Simulation summary

Task: estimate the DFT (r2SCAN) result for LaPtIn₃ intermetallic (space group I4mm).
Answer: Vzz at the La nucleus 10.3 ×10²¹ V/m², asymmetry parameter η of the La EFG tensor 0.00, size of the La NMR quadrupolar coupling CQ 51.1 MHz and highest-frequency La NQR line 10.9 MHz

Q: What does DFT (r2SCAN) give for the lithium lutetium iridium oxide LiLu₂IrO₆ (space group P2₁/c)?
A: The Vzz at the Li nucleus is 0.096 ×10²¹ V/m², the size of the Li NMR quadrupolar coupling CQ is 0.093 MHz, the highest-frequency Li NQR line is 0.047 MHz, the Vzz at the Lu nucleus is -21.3 ×10²¹ V/m² and the asymmetry parameter η of the Lu EFG tensor is 0.84.

Q: What does r2SCAN+rVV10 give for La₆GeAs₂S₃ (space group C2/m)?
A: The Vzz at the Ge nucleus is 0.79 ×10²¹ V/m², the asymmetry parameter η of the Ge EFG tensor is 0.48, the size of the Ge NMR quadrupolar coupling CQ is 3.73 MHz, the highest-frequency Ge NQR line is 0.610 MHz, the Vzz at the As nucleus is 1.54 ×10²¹ V/m² and the asymmetry parameter η of the As EFG tensor is 0.39.

Q: What does r2SCAN+rVV10 give for the potassium lithium yttrium chloride KLiYCl₅ (space group C2/c)?
A: The Vzz at the K nucleus is 2.20 ×10²¹ V/m², the asymmetry parameter η of the K EFG tensor is 0.48, the size of the K NMR quadrupolar coupling CQ is 3.21 MHz, the highest-frequency K NQR line is 1.66 MHz, the Vzz at the Li nucleus is 0.033 ×10²¹ V/m² and the asymmetry parameter η of the Li EFG tensor is 0.66.

Q: What does DFT (r2SCAN) give for LaY2Cu6 (space group P6/mmm)?
A: The Vzz at the La nucleus is 4.27 ×10²¹ V/m², the asymmetry parameter η of the La EFG tensor is 0.00, the size of the La NMR quadrupolar coupling CQ is 21.3 MHz, the highest-frequency La NQR line is 4.56 MHz, the Vzz at the Y nucleus is -2.98 ×10²¹ V/m² and the asymmetry parameter η of the Y EFG tensor is 0.00.

Task: estimate the DFT (r2SCAN) result for MgRhPt3 (space group Cmcm).
Answer: Vzz at the Mg nucleus 0.24 ×10²¹ V/m², asymmetry parameter η of the Mg EFG tensor 0.60, size of the Mg NMR quadrupolar coupling CQ 1.16 MHz and highest-frequency Mg NQR line 0.329 MHz

Task: estimate the r2SCAN+rVV10 result for C15H20Cl2NRh (space group P21/m).
Answer: Vzz at the N nucleus -5.16 ×10²¹ V/m², asymmetry parameter η of the N EFG tensor 0.20, size of the N NMR quadrupolar coupling CQ 2.55 MHz, highest-frequency N NQR line 2.04 MHz, Vzz at the Rh nucleus 18.0 ×10²¹ V/m² and asymmetry parameter η of the Rh EFG tensor 0.01

Task: estimate the r2SCAN+rVV10 result for K2ThBr4Cl2 (space group C2/m).
Answer: Vzz at the Cl nucleus 1.04 ×10²¹ V/m², asymmetry parameter η of the Cl EFG tensor 0.91, size of the Cl NMR quadrupolar coupling CQ 2.06 MHz and highest-frequency Cl NQR line 1.16 MHz

Q: What does DFT (r2SCAN) give for Sc6As2Te3Se (space group C2/m)?
A: The Vzz at the As nucleus is -0.29 ×10²¹ V/m², the asymmetry parameter η of the As EFG tensor is 0.94, the size of the As NMR quadrupolar coupling CQ is 2.17 MHz, the highest-frequency As NQR line is 1.24 MHz, the Vzz at the Se nucleus is -1.71 ×10²¹ V/m² and the asymmetry parameter η of the Se EFG tensor is 0.11.

Task: estimate the r2SCAN+rVV10 result for SrZn3Sb3 (space group R-3).
Answer: Vzz at the Sr nucleus -0.90 ×10²¹ V/m², asymmetry parameter η of the Sr EFG tensor 0.00, size of the Sr NMR quadrupolar coupling CQ 6.67 MHz, highest-frequency Sr NQR line 1.11 MHz, Vzz at the Zn nucleus 1.06 ×10²¹ V/m² and asymmetry parameter η of the Zn EFG tensor 0.75

Task: estimate the DFT (r2SCAN) result for LuAgSn intermetallic (space group P6₃mc).
Answer: Vzz at the Sn nucleus 5.15 ×10²¹ V/m² and asymmetry parameter η of the Sn EFG tensor 0.00

Task: estimate the DFT (r2SCAN) result for Sc₆FeCo₅ intermetallic (space group Immm).
Answer: Vzz at the Fe nucleus -8.69 ×10²¹ V/m² and asymmetry parameter η of the Fe EFG tensor 0.25

Task: estimate the r2SCAN+rVV10 result for Rb2LaInBr6 (space group P21/c).
Answer: Vzz at the Rb nucleus -1.77 ×10²¹ V/m², asymmetry parameter η of the Rb EFG tensor 0.66, size of the Rb NMR quadrupolar coupling CQ 5.71 MHz, highest-frequency Rb NQR line 3.05 MHz, Vzz at the La nucleus 1.41 ×10²¹ V/m² and asymmetry parameter η of the La EFG tensor 0.98

Task: estimate the r2SCAN+rVV10 result for FrYSe4 (space group P4/nbm).
Answer: Vzz at the Fr nucleus -27.5 ×10²¹ V/m², asymmetry parameter η of the Fr EFG tensor 0.00, Vzz at the Y nucleus 1.88 ×10²¹ V/m², asymmetry parameter η of the Y EFG tensor 0.00, Vzz at the Se nucleus 54.7 ×10²¹ V/m² and asymmetry parameter η of the Se EFG tensor 0.09

Task: estimate the DFT (r2SCAN) result for LaMg₂Pt intermetallic (space group Cmcm).
Answer: Vzz at the La nucleus 7.72 ×10²¹ V/m², size of the La NMR quadrupolar coupling CQ 38.5 MHz, highest-frequency La NQR line 8.19 MHz, Vzz at the Mg nucleus -0.78 ×10²¹ V/m² and asymmetry parameter η of the Mg EFG tensor 0.73

Task: estimate the DFT (r2SCAN) result for the yttrium nickel gallium germanide Y₂NiGaGe₅ (space group Amm2).
Answer: Vzz at the Ni nucleus -1.98 ×10²¹ V/m², asymmetry parameter η of the Ni EFG tensor 0.45, size of the Ni NMR quadrupolar coupling CQ 7.74 MHz, highest-frequency Ni NQR line 4.00 MHz, Vzz at the Ga nucleus 10.4 ×10²¹ V/m² and asymmetry parameter η of the Ga EFG tensor 0.65

Q: What does DFT (r2SCAN) give for ScMg₃Ag intermetallic (space group Pnma)?
A: The Vzz at the Sc nucleus is 2.08 ×10²¹ V/m², the asymmetry parameter η of the Sc EFG tensor is 0.98, the size of the Sc NMR quadrupolar coupling CQ is 11.1 MHz, the highest-frequency Sc NQR line is 2.13 MHz, the Vzz at the Ag nucleus is 5.02 ×10²¹ V/m² and the asymmetry parameter η of the Ag EFG tensor is 0.50.

Q: What does r2SCAN+rVV10 give for RbPbNbS4 (space group P21/m)?
A: The Vzz at the Nb nucleus is -3.49 ×10²¹ V/m², the asymmetry parameter η of the Nb EFG tensor is 0.50, the size of the Nb NMR quadrupolar coupling CQ is 27.0 MHz and the highest-frequency Nb NQR line is 4.40 MHz.

Q: What does DFT (r2SCAN) give for Ti₂CS (space group P6₃/mmc)?
A: The Vzz at the S nucleus is 2.28 ×10²¹ V/m², the asymmetry parameter η of the S EFG tensor is 0.00, the size of the S NMR quadrupolar coupling CQ is 3.82 MHz and the highest-frequency S NQR line is 1.91 MHz.

Q: What does DFT (r2SCAN) give for Mg₄MnPt₁₅ intermetallic (space group P4/mmm)?
A: The Vzz at the Mn nucleus is -0.35 ×10²¹ V/m², the asymmetry parameter η of the Mn EFG tensor is 0.00, the size of the Mn NMR quadrupolar coupling CQ is 2.80 MHz and the highest-frequency Mn NQR line is 0.840 MHz.

Q: What does r2SCAN+rVV10 give for Zr₂SeS₃ (space group Pmn2₁)?
A: The Vzz at the Se nucleus is 0.76 ×10²¹ V/m² and the asymmetry parameter η of the Se EFG tensor is 0.45.

Q: What does DFT (r2SCAN) give for the strontium magnesium silicide SrMg₅Si₂ (space group Immm)?
A: The Vzz at the Sr nucleus is 3.77 ×10²¹ V/m², the asymmetry parameter η of the Sr EFG tensor is 0.12, the size of the Sr NMR quadrupolar coupling CQ is 27.8 MHz, the highest-frequency Sr NQR line is 4.63 MHz, the Vzz at the Si nucleus is -0.90 ×10²¹ V/m² and the asymmetry parameter η of the Si EFG tensor is 0.16.

Q: What does r2SCAN+rVV10 give for the bismuth indium sulfide BiInS₃ (space group Ama2)?
A: The Vzz at the Bi nucleus is 4.22 ×10²¹ V/m², the asymmetry parameter η of the Bi EFG tensor is 0.61, the size of the Bi NMR quadrupolar coupling CQ is 43.0 MHz, the highest-frequency Bi NQR line is 6.95 MHz, the Vzz at the In nucleus is 9.58 ×10²¹ V/m² and the asymmetry parameter η of the In EFG tensor is 0.27.

Q: What does DFT (r2SCAN) give for Au₅GaSn intermetallic (space group P4/mmm)?
A: The Vzz at the Ga nucleus is 0.76 ×10²¹ V/m², the asymmetry parameter η of the Ga EFG tensor is 0.00, the size of the Ga NMR quadrupolar coupling CQ is 3.15 MHz, the highest-frequency Ga NQR line is 1.58 MHz, the Vzz at the Sn nucleus is 6.57 ×10²¹ V/m² and the asymmetry parameter η of the Sn EFG tensor is 0.00.

Q: What does r2SCAN+rVV10 give for the rubidium potassium calcium chloride RbKCaCl₄ (space group I4mm)?
A: The Vzz at the Rb nucleus is -2.71 ×10²¹ V/m², the asymmetry parameter η of the Rb EFG tensor is 0.00, the size of the Rb NMR quadrupolar coupling CQ is 8.74 MHz, the highest-frequency Rb NQR line is 4.37 MHz, the Vzz at the K nucleus is -1.06 ×10²¹ V/m² and the asymmetry parameter η of the K EFG tensor is 0.00.

Q: What does r2SCAN+rVV10 give for Sn₂PO₄ (space group C2)?
A: The Vzz at the Sn nucleus is -24.2 ×10²¹ V/m², the asymmetry parameter η of the Sn EFG tensor is 0.92, the Vzz at the P nucleus is 0.23 ×10²¹ V/m² and the asymmetry parameter η of the P EFG tensor is 0.75.

Task: estimate the DFT (r2SCAN) result for the vanadium rhodium silicide VRhSi (space group Pnma).
Answer: Vzz at the V nucleus 1.97 ×10²¹ V/m², asymmetry parameter η of the V EFG tensor 0.68, size of the V NMR quadrupolar coupling CQ 2.48 MHz, highest-frequency V NQR line 0.506 MHz, Vzz at the Rh nucleus 0.50 ×10²¹ V/m² and asymmetry parameter η of the Rh EFG tensor 0.01

Q: What does DFT (r2SCAN) give for the palladium copper indium phosphide Pd₄CuInP (space group P4/mmm)?
A: The Vzz at the Cu nucleus is -1.72 ×10²¹ V/m², the asymmetry parameter η of the Cu EFG tensor is 0.00, the size of the Cu NMR quadrupolar coupling CQ is 9.14 MHz, the highest-frequency Cu NQR line is 4.57 MHz, the Vzz at the In nucleus is -3.88 ×10²¹ V/m² and the asymmetry parameter η of the In EFG tensor is 0.00.

Q: What does r2SCAN+rVV10 give for the rubidium potassium thorium selenide Rb₃KTh₂Se₆ (space group C2/m)?
A: The Vzz at the K nucleus is 1.93 ×10²¹ V/m², the asymmetry parameter η of the K EFG tensor is 0.58, the size of the K NMR quadrupolar coupling CQ is 2.82 MHz, the highest-frequency K NQR line is 1.49 MHz, the Vzz at the Th nucleus is 14.5 ×10²¹ V/m² and the asymmetry parameter η of the Th EFG tensor is 0.58.

Task: estimate the r2SCAN+rVV10 result for the mercury tin sulfide Hg₂SnS (space group P2₁/m).
Answer: Vzz at the Sn nucleus -16.7 ×10²¹ V/m², asymmetry parameter η of the Sn EFG tensor 0.02, Vzz at the S nucleus 0.90 ×10²¹ V/m², asymmetry parameter η of the S EFG tensor 0.99, size of the S NMR quadrupolar coupling CQ 1.52 MHz and highest-frequency S NQR line 0.873 MHz

Task: estimate the r2SCAN+rVV10 result for Th₅Bi₃ intermetallic (space group P6₃/mcm).
Answer: Vzz at the Bi nucleus 11.3 ×10²¹ V/m², asymmetry parameter η of the Bi EFG tensor 0.99, size of the Bi NMR quadrupolar coupling CQ 115 MHz and highest-frequency Bi NQR line 17.6 MHz

Task: estimate the DFT (r2SCAN) result for the yttrium palladium boride Y₃Pd₁₃B₂ (space group P6/mmm).
Answer: Vzz at the B nucleus -0.63 ×10²¹ V/m², asymmetry parameter η of the B EFG tensor 0.00, size of the B NMR quadrupolar coupling CQ 0.618 MHz and highest-frequency B NQR line 0.309 MHz